First-principles data

trigonal BeMoO$_{4}$ [P3$_{1}$21]
functional: r²SCAN, Reuss's bound at 300 K
r2SCAN Reuss-averaged bulk modulus at 300 K: 14.3 GPa

Sc4Se3S [R-3m]
functional: r²SCAN, Reuss's bound at 300 K
r2SCAN Reuss-averaged bulk modulus at 300 K: 85.9 GPa

ZnCN2 [I-42d]
functional: r²SCAN, Reuss's bound at 300 K
r2SCAN Reuss-averaged bulk modulus at 300 K: 57.9 GPa

hexagonal Ti$_{3}$AlC$_{2}$ [P6$_{3}$/mmc]
functional: r²SCAN, Reuss's bound at 300 K
r2SCAN Reuss-averaged bulk modulus at 300 K: 160.9 GPa
expt.: bulk modulus 165 GPa (sound velocities)

orthorhombic YWB$_{4}$ [Pbam]
functional: r²SCAN, Reuss's bound at 300 K
r2SCAN Reuss-averaged bulk modulus at 300 K: 221.1 GPa